formula	symmetry	system	theory	result	measured
tetragonal LaRhPdGe2	P4/nmm	-	r2SCAN meta-GGA	intraband plasma frequency 4.44 eV; rms band velocity at the Fermi level 5.01 ×10⁵ m/s; resistivity–mean free path product (ρλ) 13.0 ×10⁻¹⁶ Ω m²; minimum plasma frequency 2.91 eV; plasma frequency along the direction where it is highest 5.04 eV; best-axis ρλ 10.2 ×10⁻¹⁶ Ω m²	-
Ti2WRu	P4/mmm	Pd substituting for Ru, 10% Pd	r2SCAN+SOC	near-Fermi-level density of states (DOS, window half-width ≈ 0.4 eV) 0.744 states/eV per atom	-
CuH10As4O16	P-1	-	r2SCAN+rVV10	electron DOS effective mass 12 m0; conduction-band effective DOS at 300 K 1.1e+21 cm^-3; CB1–CB2 separation within the CBM spin channel 1.51 eV; hole DOS mass mdh 18 m0; effective density of states at the valence band edge at 300 K 1.9e+21 cm^-3; splitting between the top valence band and the next same-spin band 0.15 eV	-
monoclinic GeSi5	P2/c	+3% biaxial (001) strain at constant perpendicular cell length	BEEF-vdW	hole conductivity effective mass (directional harmonic mean) 0.183 m0; strain energy Es 21.82 meV per atom; average in-plane normal stress (+ tensile, − compressive) 5.271 GPa	-
tetragonal Ti5RhIr4	P4/mmm	-	r2SCAN meta-GGA	ρλ along the worst axis 8.90 ×10⁻¹⁶ Ω m²	-
orthorhombic MgCd2Se3	Imm2	-	TASK	calculated energy difference ΔEg between the smallest direct and fundamental band gaps in TASK 0.00 eV	-
monoclinic Y5Os2O12	C2/m	-	r2SCAN meta-GGA	distance to the convex hull 7 meV per atom; cohesive energy per atom 6.71 eV per atom; crystal density 6.79 g/cm³; ΔEf with SOC -2.981 eV per atom	-
3R β-In2Se3	-	-	r2SCAN+rVV10	E_f -0.66 eV per atom	In2Se3 (hexagonal): formation enthalpy -343 kJ/mol